DFT results

According to r²SCAN+U, manganese iron fluoride (Mn2FeF6) (space group P42/mnm, no. 136) has an elastic constant (C11) of 113 GPa, an elastic constant (C12) of 91.1 GPa, an elastic constant (C13) of 82.1 GPa, an elastic constant (C33) of 167 GPa, an elastic constant (C44) of 30.1 GPa and an elastic constant (C66) of 75.5 GPa.
At the r²SCAN+U level, MnSnSb2O8 (space group Cmmm, no. 65) shows an elastic constant (C11) of 463 GPa, an elastic constant (C12) of 24.5 GPa, an elastic constant (C13) of 148 GPa, an elastic constant (C22) of 285 GPa, an elastic constant (C23) of 119 GPa and an elastic constant (C33) of 404 GPa.
At the r²SCAN+rVV10 level, La4Bi2AsTe (space group P2/m, no. 10) shows an elastic constant (C11) of 102 GPa, an elastic constant (C12) of 31.2 GPa, an elastic constant (C13) of 45.3 GPa, an elastic constant (C22) of 103 GPa, an elastic constant (C23) of 45.6 GPa and an elastic constant (C33) of 88.4 GPa.
At the r²SCAN+U level, cobalt iron vanadium oxide (CoFeV4O12) (space group P1, no. 1) shows an elastic constant (C44) of 27.6 GPa, an elastic constant (C55) of 27.2 GPa, an elastic constant (C66) of 28.4 GPa, an elastic constant (C14) of 1.4 GPa, an elastic constant (C15) of -1.4 GPa and an elastic constant (C16) of 1.2 GPa.
According to r²SCAN+U, Cu2Fe3V(PO4)6 (space group P1, no. 1) has an elastic constant (C24) of -8.8 GPa, an elastic constant (C25) of -0.9 GPa, an elastic constant (C26) of 28.7 GPa, an elastic constant (C34) of -10.8 GPa, an elastic constant (C35) of 19.6 GPa and an elastic constant (C36) of 10.7 GPa.
At the r2SCAN level, LaIrBN (space group P4/nmm, no. 129) shows an elastic constant (C11) of 268 GPa, an elastic constant (C12) of 145 GPa, an elastic constant (C13) of 149 GPa, an elastic constant (C33) of 315 GPa, an elastic constant (C44) of 75.8 GPa and an elastic constant (C66) of 124 GPa.
At the r2SCAN level, K7SrLu2B15O30 (space group R32, no. 155) shows an elastic constant (C11) of 76.1 GPa, an elastic constant (C12) of 36.1 GPa, an elastic constant (C13) of 42.1 GPa, an elastic constant (C33) of 84.2 GPa, an elastic constant (C44) of 36.9 GPa and an elastic constant (C14) of 20.5 GPa.
At the r²SCAN+U level, chromium titanium oxide (Cr2Ti7O17) (space group P-1, no. 2) shows an elastic constant (C24) of 25.1 GPa, an elastic constant (C25) of 23.1 GPa, an elastic constant (C26) of -1.0 GPa, an elastic constant (C34) of 22.4 GPa, an elastic constant (C35) of -5.1 GPa and an elastic constant (C36) of 26.6 GPa.
According to r2SCAN, Sc3O3N (space group P21/m, no. 11) has an elastic constant (C44) of 110 GPa, an elastic constant (C55) of 62.7 GPa, an elastic constant (C66) of 112 GPa, an elastic constant (C15) of -6.4 GPa, an elastic constant (C25) of -0.4 GPa and an elastic constant (C35) of 0.6 GPa.
According to r2SCAN, lanthanum copper sulfide (LaCuS2) (space group P21/c, no. 14) has an elastic constant (C44) of 42.2 GPa, an elastic constant (C55) of 35.8 GPa, an elastic constant (C66) of 50.7 GPa, an elastic constant (C15) of 3.2 GPa, an elastic constant (C25) of -4.4 GPa and an elastic constant (C35) of -4.0 GPa.
At the r2SCAN level, LiSrAlF6 (space group P21/c) shows an elastic constant (C46) of 8.9 GPa.
According to r²SCAN+rVV10, Na2O2·8H2O (space group C2/c) has an elastic constant (C46) of 3.0 GPa.
At the r2SCAN level, CeCoGa (space group C2/m) shows an elastic constant (C44) of 58.7 GPa, an elastic constant (C55) of 45.7 GPa, an elastic constant (C66) of 62.4 GPa, an elastic constant (C15) of 16.1 GPa, an elastic constant (C25) of 9.1 GPa and an elastic constant (C35) of -42.2 GPa.
At the r²SCAN+rVV10 level, In2Se5 (space group I4/m) shows an elastic constant (C11) of 57.9 GPa, an elastic constant (C12) of 3.1 GPa, an elastic constant (C13) of 13.4 GPa, an elastic constant (C33) of 89.0 GPa, an elastic constant (C44) of 13.3 GPa and an elastic constant (C66) of 18.6 GPa.
At the r²SCAN+rVV10 and r²SCAN level, BeSiSb2 (space group I-42d, no. 122) shows an elastic constant (C11) of 109 GPa, an elastic constant (C12) of 42.9 GPa, an elastic constant (C13) of 41.6 GPa, an elastic constant (C33) of 109 GPa, an elastic constant (C44) of 54.7 GPa and an elastic constant (C66) of 55.5 GPa.
According to r2SCAN, Sr6CaHf(BO3)6 (space group R-3) has an elastic constant (C15) of 9.0 GPa.